Q: What does r2SCAN give for B11 AuTi (P4/nmm, no. 129)?
A: The conventional cell volume (4 atoms) is 67.32 Å³.